PBE+D4 gives InGaSb₂ in P3m1 a unit-cell volume of 128.6 Å³ and a number of formula units Z of 1.
r²SCAN gives VFe2Be in Fm-3m a volume of the unit cell (16 atoms) of 163.4 Å³.
GGA-PBEsol predicts that BaAsO₃ in Fm3̄m has a volume of the unit cell (Z = 8) of 516.0 Å³.
r²SCAN+rVV10 predicts that Y₂MgTe₄ in R3̄m has a cell volume (hexagonal axes) of 674.1 Å³ and a number of atoms in the cell of 21.
GGA-PBEsol predicts that Cr₂Cu₂SbS₆ in C2/m has a cell volume V (22 atoms) of 455.6 Å³.
HSE gives Pd₂GaAl₂ in C2/m a volume of the unit cell of 160.1 Å³, a number of formula units Z of 2 and a volume per atom of 16.01 Å³.
PET-MAD-S 1.6+D3(BJ) (machine-learned potential) predicts that ordered Na₀.₅Li₁.₅Se in P4̄m2 has a volume of the conventional unit cell of 116.5 Å³ and a number of atoms in the cell of 6.
PET-OMat-S (machine-learned potential) predicts that cubic zinc sulphide has a cell volume V of 161.6 Å³, a number of atoms in the cell of 8 and a volume per atom of 20.21 Å³.
GGA-PBE gives InSc2BN4 in Cm a conventional cell volume (16 atoms) of 230.2 Å³.
GGA-PBEsol gives CsMg₄P₃ in P4/mmm a conventional cell volume (Z = 1) of 196.8 Å³ and a volume per atom of 24.60 Å³.
PBE+U predicts that CoGa2O4 in Fd-3m has a unit-cell volume of 605.9 Å³ and a number of atoms in the cell of 56.
r²SCAN gives In2B2PSb3 in P-4m2 a unit cell volume of 190.3 Å³ and a number of atoms in the cell of 8.
HSE predicts that Mg₂PtAuGa in C2/c has a conventional cell volume (Z = 4) of 364.7 Å³.
r²SCAN gives Rh2IrZnAl2 in P4/mmm a unit cell volume of 79.56 Å³, a number of formula units Z of 1 and a volume per atom of 13.26 Å³.
GGA-PBEsol predicts that WCuAl in Imma has a volume of the unit cell of 158.9 Å³ and a number of formula units Z of 4.
r²SCAN+rVV10 gives Zn₃O₂S in P6₁ a unit cell volume of 498.6 Å³, a number of atoms in the cell of 36 and a volume per atom of 13.85 Å³.
PET-OMat-S (machine-learned potential) predicts that ZrPdNi₂Si₄ in Pm has a cell volume V of 230.0 Å³ and a number of atoms in the cell of 16.
r²SCAN predicts that 2H-silver nickelate in P6₃/mmc has a unit-cell volume of 90.48 Å³ and a number of atoms in the cell of 8.
rMS-RPBEl gives Y2TeO6 in I-42m a unit-cell volume of 266.0 Å³ and a number of formula units Z of 2.
GGA-PBEsol predicts that MgZn₂S₂Te in P3m1 has a unit cell volume (6 atoms) of 138.8 Å³.
MACE-MPA-0 (machine-learned potential) gives GaPt7 in Fm-3m a conventional cell volume of 494.7 Å³, a number of atoms in the cell of 32 and a volume per atom of 15.46 Å³.
SevenNet-l3i5 (machine-learned potential) predicts that PdPb₃P₄ in I4̄2m has a unit cell volume of 438.0 Å³, a number of formula units Z of 2 and a volume per atom of 27.38 Å³.
vdW-DF-C09 predicts that CsCl-type MgRh in Pm-3m has a unit cell volume of 29.73 Å³ and a number of atoms in the cell of 2.
GGA-PBEsol predicts that BaYNaTe₃ in Cmcm has a conventional cell volume of 783.3 Å³ and a number of formula units Z of 4.